Computed values

Formula & Symmetry & Theory & Result \\
\hline
hexagonal HfMoAs & P$\bar{6}$2m & PBEsol + spin-orbit coupling & resistivity rise at 300 K 0.37 % per K; resistivity at 77 K 9.7 μΩ cm; resistivity of 8nm wire along best of three axes at 300 K 47 μΩ cm; current weighted mean free path at 300 K 5.2 nm; Drude lifetime at 300 K 15 fs; electronic thermal conductivity by Wiedemann Franz at 300 K 11 W/(m K) \\
PtCu3 & Pm-3m & DFT-PBEsol & lowest optical phonon at the zone centre (negative if imaginary) 143.8 cm⁻¹ \\
orthorhombic Rb$_2$PtSb$_2$ & Cmcm & r²SCAN+rVV10 & mean Bader basin volume (Rb) 30.2 Å³; mean Bader basin volume (Pt) 27.6 Å³; mean Bader basin volume (Sb) 43.3 Å³ \\
orthorhombic La$_9$Ni$_5$O$_{19}$ & Fmm2 & r²SCAN+U & gap slope with pressure 16.2 meV/GPa; computed gap slope with log volume -2.13 eV; computed least direct gap slope with log volume -1.81 eV; log moment slope with log volume 0.18; hydrostatic bulk modulus 132 GPa \\